Li2AgPaCl8 in P-1 by r2SCAN+rVV10 → volume of the unit cell 310.0 Å³, number of atoms in the cell 12
BaAlAsPO$_8$ in P3m1 by r²SCAN → conventional cell volume 170.0 Å³, number of atoms in the cell 12, volume per atom 14.17 Å³
WMoS$_3$O in Imm2 by CHGNet 0.3.0 (machine-learned potential) (remark: doubtful) → volume of the conventional unit cell 420.0 Å³, number of formula units Z 4
Au$_3$NbSeTe$_3$ in R3m by r²SCAN → conventional cell volume (hexagonal axes) 723.0 Å³, number of atoms in the cell 24, volume per atom 30.12 Å³
PtTiSi2 in Pmn21 by PET-OMat-S (machine-learned potential) → unit cell volume 124.6 Å³, number of formula units Z 2, volume per atom 15.57 Å³
MgTaIr$_2$ in I4/mmm by r²SCAN → unit-cell volume 123.1 Å³, number of formula units Z 2
Mo$_4$AlSn in I422 by DFT-LDA → cell volume (12 atoms) 194.5 Å³, volume per atom 16.21 Å³
NbNF2 in P21/c by r2SCAN+rVV10 → conventional cell volume 221.1 Å³, number of atoms in the cell 16
CrReO$_4$ in P$\bar{4}$3m by AM05 → volume of the unit cell (Z = 1) 82.34 Å³
LiScI4 in P2/m by HSE06+D3 → unit cell volume (6 atoms) 212.8 Å³, volume per atom 35.47 Å³
BaAu$_3$Si in Pm$\bar{3}$m by PET-MAD-S 1.6 (machine-learned potential) → volume of the unit cell (5 atoms) 121.5 Å³
InGaN2 in P3m1 by GGA-PBE → cell volume V (4 atoms) 55.36 Å³, volume per atom 13.84 Å³